Task: estimate the DFT (PBEsol) result for NbRu2Ge (Fm-3m) (on the lattice of HfRu2Ge).
Answer: density of states within about 0.2 eV of the Fermi level 1.481 states/eV per atom, mean Fermi velocity 1.858 10⁵ m/s, Drude plasma energy (mean over directions) 3.592 eV and resistivity times mean free path, ρλ (mean over directions) 9.907 10⁻¹⁶ Ω m²